Simulation summary

Hf2PtGe [P21/m] | DFT-PBEsol | frequency of the lowest Γ-point optical mode (negative values denote imaginary frequencies): 70.95 1/cm
orthorhombic Ag₂FeGeSe₄ [#31] | DFT (r2SCAN) | formation energy: -0.3 eV atom⁻¹; vs observed: Ag2FeGeSe4 (phase not stated): formation enthalpy -228.7 kJ/mol (298 K, first of two phase regions, EMF of galvanic cells)
Sc11RhW12O48 [P2/m] | r2SCAN+U | calculated density: 7.08 g/cm^3 | energy above the lowest-energy combination of other phases: 22 meV atom⁻¹
orthorhombic BiF₃ [#62] | DFT (r2SCAN) | calculated change in the smallest direct energy gap per unit volumetric strain: -1.62 eV | incompressibility K: 65.1 GPa
triclinic C₂₂H₂₀CoN₆O₁₀ [#2] | r2SCAN+rVV10 | effective mass mn* for electrons 13° away from [110]: 1.2 m_e | effective mass mn* for electrons 3° away from [11̄0]: 2.6 m_e
amorphous Ti80Nb12Pb8 oxide | r2SCAN+rVV10 (remark: a learned potential made the glass) | electronic dielectric constant: 5.45 | total static dielectric constant: 32.1
Sr6Zn2Al [Immm] | DFT (r2SCAN) | bulk resistivity times mean free path along the axis where the product is largest: 45.5 ×10⁻¹⁶ Ω m² | transport spin polarization Pt: 3 %
orthorhombic Ca₅CrN₅ [#57] | DFT (r2SCAN) | electric field gradient Vzz at Cr: -7.36 ×10²¹ V/m² | ηQ(Cr): 0.04 | magnitude of the Cr quadrupole coupling constant: 26.7 MHz | highest Cr NQR frequency: 13.3 MHz